{"formula": "Mg2N3Nb", "sg": "Cmce, no. 64", "xc": "r²SCAN", "unit cell volume (Z = 8) [Å³]": 602.1, "volume per atom [Å³]": 12.54}
{"formula": "LiRh2Al", "sg": "Fm-3m", "xc": "PBEsol", "unit cell volume [Å³]": 200.3, "number of formula units Z": 4}